[perturbation theory (r²SCAN)] ordered Mg0.25Cd0.75Se (P-43m), temperature: 600, bands: hse06, carriers: holes, doping: 19: clamped-ion permittivity ε∞ used for AMSET transport calculations = 5.7
[r²SCAN+rVV10 and r²SCAN] MgTe3Zn2 (Cc) (remark: signs depend on the cell's orientation): piezoelectric polarisation per unit strain, e31 = 0.01 C m⁻², piezoelectric polarisation per unit strain, e32 = 0.01 C m⁻², piezoelectric polarisation per unit strain, e33 = -0.03 C m⁻², piezoelectric polarisation per unit strain, e35 = 0.00 C m⁻²